First-principles data

formula & symmetry & system & functional & result & experiment \\
\hline
AgAl3 & Pm-3m & - & PET-OMAD-S (machine-learned potential) & bulk modulus 91 GPa & - \\
galena (PbS) & No. 225 & (110) facet, film thickness 12.5 Å & DFT-HSE06 & theoretical E$_{g}$ 1.6 eV & bulk PbS (Fm-3m): band gap = 0.41 eV (direct) \\
CdGa$_{2}$SiSb$_{4}$ & No. 121 & - & r2SCAN+rVV10 & crystal density 5.45 g/cm3; ΔE vs. competing phases 45 meV/atom; E$_{coh}$ per atom 3.00 eV per atom & - \\
Pd3Tl2Se2 & R-3m & - & DFT-PBE & net magnetization 0.0 μ_B/atom & - \\